Crystal & Space group & Method & Remark & Result \\
\hline
Br & C2/m, No. 12 & r2SCAN+D3(BJ) & - & volume of the conventional unit cell 135.1 Å³; number of atoms in the cell 4 \\
TaTlF₈ & Fmm2, No. 42 & r2SCAN+rVV10 & - & volume of the conventional unit cell (Z = 4) 519.6 Å³ \\
MgSeO₄ & Pnma, No. 62 & DFT-r2SCAN & - & volume of the conventional unit cell 297.4 Å³; number of atoms in the cell 24 \\
Al₂SSe₂ & Cm, No. 8 & DFT-PBEsol & - & volume of the conventional unit cell 234.0 Å³; number of formula units Z 2 \\
B₅N₄P & Imm2, No. 44 & GFN1-xTB (tight binding) & - & volume of the conventional unit cell (Z = 2) 140.1 Å³ \\
zircon-type YAsO₄ & I4₁/amd, No. 141 & DFT-PBEsol & - & volume of the conventional unit cell 314.3 Å³; number of formula units Z 4 \\
ordered ZnS₀.₂₅Se₀.₂₅Te₀.₅ & P3m1, No. 156 & DFT-PBE & - & volume of the conventional unit cell (16 atoms) 410.1 Å³ \\
Ni₂Mn₃RhFe₂ & R3m, No. 160 & DFT-r2SCAN & doubtful & volume of the conventional unit cell (hexagonal axes, Z = 3) 311.6 Å³ \\
YSeO & Cmce, No. 64 & DFT-HSE06 & - & volume of the conventional unit cell (24 atoms) 429.7 Å³ \\
Cr₂K₃RbF₁₂ & P4̄m2, No. 115 & PBE+U & - & volume of the conventional unit cell 306.4 Å³; number of formula units Z 1 \\
Hf₅Hg₄N₄ & P6₃/mmc, No. 194 & DFT-r2SCAN & - & volume of the conventional unit cell (26 atoms) 403.3 Å³ \\
ZnBeSi₂As₄ & I4̄, No. 82 & DFT-r2SCAN & - & volume of the conventional unit cell 322.7 Å³; number of formula units Z 2 \\
V₂SrSb₂O₇ & R32, No. 155 & PBE+U & - & volume of the conventional unit cell (hexagonal axes) 663.8 Å³; number of atoms in the cell 36; volume per atom 18.44 Å³ \\
Au₃Cu₂Sb & Cmmm, No. 65 & BEEF-vdW & - & volume of the conventional unit cell 214.5 Å³; number of formula units Z 2 \\
Nb3Au & Pm-3n & DFT-PBE & - & volume of the conventional unit cell 143.7 Å³; number of atoms in the cell 8; volume per atom 17.96 Å³ \\
AuCsI₂Cl & I4/mmm, No. 139 & DFT-PBE & - & volume of the conventional unit cell 829.2 Å³; number of atoms in the cell 20 \\
Ti₂WTaC₄ & Pmm2, No. 25 & PET-OMat-S (machine-learned potential) & - & volume of the conventional unit cell 87.18 Å³; number of formula units Z 1 \\
Ru₄Mn₂YSi₂ & I4/mmm, No. 139 & DFT-r2SCAN & - & volume of the conventional unit cell 269.3 Å³; number of formula units Z 2; volume per atom 14.96 Å³ \\
InYN₂ & P4̄m2, No. 115 & PET-OMat-S+D3(BJ) (machine-learned potential) & - & volume of the conventional unit cell 67.55 Å³; number of atoms in the cell 4 \\
MnFe5 & P2/m & PET-OMat-S (machine-learned potential) & - & volume of the conventional unit cell 67.67 Å³; number of atoms in the cell 6 \\
PbPo & P6₃/mmc, No. 194 & r2SCAN+rVV10 & - & volume of the conventional unit cell (4 atoms) 146.2 Å³ \\
Ni₄Mg₁₈Li₁₇ & I4/mmm, No. 139 & DFT-r2SCAN & - & volume of the conventional unit cell 1461 Å³; number of atoms in the cell 78 \\
Al₄Mg & I4/m, No. 87 & BLYP & - & volume of the conventional unit cell (10 atoms) 185.0 Å³ \\
ordered SrZr₀.₅Ti₀.₅O₃ & P4/mmm, No. 123 & DFT-PBEsol & - & volume of the conventional unit cell (10 atoms) 129.9 Å³ \\